DFT results

r2SCAN run on Sn2InAu2 (P21/m, No. 11) (remark: metallic, and in good metals electrons carry most of the heat) finished: B/G = 4.96, compressional wave velocity = 2.78 km s⁻¹, transverse speed of sound = 1.11 km s⁻¹, average speed of sound = 1.25 km s⁻¹, Debye temperature (ΘD) = 130 K, minimum lattice contribution to the thermal conductivity = 0.34 W m-1 K-1